Calculated properties

Q: What does HSE06 + spin-orbit coupling give for holes in Sc2SiO5 (space group I41/amd)?
A: The highest power factor over relaxation time (300 K) is 28 ×10¹⁰ W/(m K² s), the highest power factor over relaxation time (600 K) is 46 ×10¹⁰ W/(m K² s) and the highest power factor over relaxation time (900 K) is 53 ×10¹⁰ W/(m K² s).

Q: What does r2SCAN + spin-orbit coupling give for valence-band holes in C12H14O16Zn3 (space group P-1) (remark: The holes are so heavy that they may hop rather than move in bands, which the calculation assumes)?
A: The highest power factor over relaxation time (300 K) is 3.7 ×10¹⁰ W/(m K² s), the highest power factor over relaxation time (600 K) is 2.2 ×10¹⁰ W/(m K² s) and the highest power factor over relaxation time (900 K) is 1.7 ×10¹⁰ W/(m K² s).